When tetragonal CaRh2Si2 (I4/mmm) is calculated with DFT-r2SCAN, the conventional cell volume is 166.0 Å³ and the number of atoms in the cell is 10.
We ran DFT (LDA) on monoclinic K2Na2Ag2SbBi (Pm) and found that its conventional cell volume is 225.5 Å³ and its number of formula units Z is 1.
We ran vdW-DF-cx on wolframite-type NiWO4 and found that its conventional cell volume is 125.4 Å³ and its number of atoms in the cell is 12.
We ran DFT-r2SCAN on hexagonal Li2PtSi3 (P63/mmc) and found that its conventional cell volume is 172.3 Å³ and its number of formula units Z is 2.
When rhombohedral MgGeTi2O6 (R3) is calculated with MACE-MPA-0 (machine-learned potential), the conventional cell volume (hexagonal axes, Z = 3) is 340.8 Å³.
We ran PET-OMat-S (machine-learned potential) on tetragonal AgInGa5 (P4/mmm) (remark: doubtful: it relaxed to a cell whose proportions differ from the given one's by over 8%) and found that its conventional cell volume is 147.7 Å³, its number of formula units Z is 1 and its volume per atom is 21.10 Å³.
When tetragonal PtPdSb4 (P4/mmm) is calculated with PET-OMat-S (machine-learned potential), the conventional cell volume is 146.0 Å³ and the number of atoms in the cell is 6.
We ran DFT-r2SCAN on trigonal MgCd2Hg3Se6 (P3m1) and found that its conventional cell volume (12 atoms) is 345.9 Å³ and its volume per atom is 28.82 Å³.
When PbCu2Cl6 (P21) is calculated with r2SCAN+rVV10, the conventional cell volume is 439.2 Å³ and the number of formula units Z is 2.
We ran DFT-PBEsol on rhombohedral Ge5Te6 (R-3m) and found that its conventional cell volume (hexagonal axes, Z = 3) is 865.3 Å³.
When L12 Pt3Pb (Pm-3m) is calculated with DFT (LDA), the conventional cell volume is 65.65 Å³ and the number of formula units Z is 1.
When SnSi3 (P-4m2) is calculated with DFT (LDA), the conventional cell volume is 90.02 Å³, the number of formula units Z is 1 and the volume per atom is 22.51 Å³.
We ran DFT-HSE06 on monoclinic CaBiSe3 (C2/m) and found that its conventional cell volume (20 atoms) is 630.3 Å³ and its volume per atom is 31.52 Å³.
We ran r2SCAN+U on Cs2NiO3 (C2/c) and found that its conventional cell volume (Z = 4) is 457.4 Å³.
When tetragonal B3P2As (I-4m2) is calculated with DFT-r2SCAN, the conventional cell volume (Z = 2) is 147.6 Å³ and the volume per atom is 12.30 Å³.
We ran PET-OMAD-S (machine-learned potential) on cubic Cs2TlScBr6 (Fm-3m) and found that its conventional cell volume (Z = 4) is 1503 Å³.
When FeCo2Ge (Fm-3m) is calculated with WC, the conventional cell volume is 182.4 Å³ and the number of formula units Z is 4.
We ran DFT-r2SCAN on tetragonal Y2Ga2Ge2N (I4/mmm) and found that its conventional cell volume is 263.2 Å³, its number of formula units Z is 2 and its volume per atom is 18.80 Å³.
We ran DFT-PBE on InBSb2 (P-4m2) and found that its conventional cell volume is 108.3 Å³ and its number of formula units Z is 1.
When trigonal Zr3Mo3C2N4 (P3m1) is calculated with PET-MAD-S 1.6 (machine-learned potential), the conventional cell volume (Z = 1) is 138.1 Å³.
When monoclinic ZrS3 (P21/m) is calculated with HSE06+D3, the conventional cell volume is 158.2 Å³, the number of formula units Z is 2 and the volume per atom is 19.77 Å³.
We ran revPBE+D3(BJ)+U on orthorhombic ordered Mg0.5Zn0.5O (Pmc21) and found that its conventional cell volume (8 atoms) is 91.04 Å³ and its volume per atom is 11.38 Å³.
When CdGeN2 (I-42d) is calculated with DFT-r2SCAN, the conventional cell volume is 208.8 Å³ and the number of formula units Z is 4.
When TaO2F (P4/mmm) is calculated with DFT-HSE06, the conventional cell volume (4 atoms) is 60.28 Å³.